Computed values

[GGA-PBEsol] cubic Ti2B [Fd-3m]: volume of the unit cell (48 atoms) = 677.2 Å³